Computed values

Within r²SCAN + spin-orbit coupling, hole carriers in tetraindium tritelluride in Pnnm, No. 58 (remark: The undoped crystal's own electrons and holes change the coefficient by 10 μV/K or more up to 10¹⁸ per cm³ at 600 K and up to 10¹⁹ at 900 K, and the second set's often at heavier doping and lower temperature too. Those values, of which some even have their sign reversed, hang on the gap, and on giving electrons and holes the same relaxation time. r2SCAN usually makes a gap too narrow. HSE06 gives these bands a gap of 0.44 eV) is found to have a Seebeck coefficient S at T = 600 K and doping concentration 1e+18 cm⁻³ of 187 uV/K, a Seebeck coefficient S at T = 600 K and doping concentration 1e+19 cm⁻³ of 237 uV/K, a Seebeck coefficient S at T = 600 K and doping concentration 1e+20 cm⁻³ of 113 uV/K and a Seebeck coefficient S at T = 600 K and doping concentration 1e+21 cm⁻³ of 43 uV/K.
Within r2SCAN, BeAg₂GeSe₄ in I4̄, No. 82 is found to have a maximum Pockels coefficient r_max of 6.73 pm/V, a max. electro-optic FOM (n³r) of 153 pm/V and a largest electro-optic n³r normalised to the permittivity along the field of 14.4 pm/V.
The random-alloy phase of Ni₀.₈₇₅Mg₀.₁₂₅O in Fm3̄m, No. 225 was studied in r²SCAN+U, where its ΔH_mix equals -3.2 meV atom⁻¹, its solid-solution interaction parameter W equals -0.058 eV per shared site, its spin magnetisation per atom equals 0.00 μB per atom, its density equals 6.38 g/cm^3 and its relative volume deviation from Vegard's law equals -0.1 %.
Within r²SCAN+rVV10, Nd2(C2O4)3·6H2O in P-1 (remark: 4f levels left out) is found to have an energy above hull (E_hull) of 30 meV atom⁻¹ and a density of 2.88 g/cm^3.
ZnLiNaS₂ in P3m1, No. 156 (+0.75% biaxial strain in the (0001) plane) was studied in HSE12, where its CBM effective mass equals 0.23 m0.
Within r²SCAN+rVV10, a (021)-oriented surface of YbPrSe₃ in Cmcm, No. 63 (top layer half a layer of Yb, then Se) is found to have an outward shift δz of outer Yb atoms with respect to mid-slab of -1.26 angstrom.
Ca₂BaTe₃ in P3̄m1, No. 164 was studied in HSE06 + spin-orbit coupling, where its intrinsic Seebeck coefficient at 900 K equals -266 uV/K.
Within r2SCAN, C15 Mg₂Gd is found to have a single-crystal elastic constant C11 of 67.4 GPa, a single-crystal elastic constant C12 of 29.9 GPa and a single-crystal elastic constant C44 of 27.3 GPa.
SnFe₁₀Ba₃O₂₀ in C2/m, No. 12 was studied in r²SCAN+U, where its net magnetization equals 0.00 μB per atom.
Within vdW-DF2, Al₂GaNP₂ in Imm2, No. 44 is found to have a modulus of rigidity (Hill average) of 58.51 GPa, a Young's modulus E in the Hill approximation of 142.8 GPa, a Poisson's ratio (Voigt–Reuss–Hill average) of 0.221, an empirically predicted hardness H_V of 8.835 GPa and a v_L (polycrystal) of 7.298 km/s.
HT-clinoenstatite magnesium metasilicate (at 600 K) was studied in r2SCAN, where its cubic-to-harmonic force ratio in percent at classical thermal displacements equals 19, its percentage contribution of four-phonon processes to the scattering of heat-carrying phonons equals 14 and its off-diagonal contribution to lattice thermal conductivity in percent equals 22.
Within r2SCAN, Ba₂EuAs₂O₈ in R3̄m, No. 166 is found to have an energy above hull (E_hull) of 42 meV atom⁻¹, an atomization energy per atom of 5.15 eV per atom and a density of 5.89 g/cm^3.
D024 Pd₃Zr in P6₃/mmc, No. 194 was studied in r2SCAN, where its interband ε_2 averaged over 800–2500 nm equals 13.
Within r²SCAN+U, Ni₂CaO₄ in P2/c, No. 13 is found to have a F_vib(50 K) of 69 meV atom⁻¹, a F_vib(100 K) of 69 meV atom⁻¹, a F_vib(200 K) of 62 meV atom⁻¹, a F_vib(298 K) of 48 meV atom⁻¹, a F_vib(600 K) of -29 meV atom⁻¹ and a F_vib(1000 K) of -187 meV atom⁻¹.
Within r²SCAN+rVV10, Ti(NH₃)₂(CH₄)F₄·H₂O in P1, No. 1 is found to have a net magnetization of 0.00 μB per atom.
Within HSE06, S_In in cubic zinc indium sulfide in Fd3̄m, No. 227 is found to have a (0/+) defect level above the top of the valence band of 0.94 eV, a (0/+) defect level below the bottom of the conduction band of 1.42 eV, a (-/0) defect level above the top of the valence band of 1.71 eV and a (-/0) defect level below the bottom of the conduction band of 0.65 eV.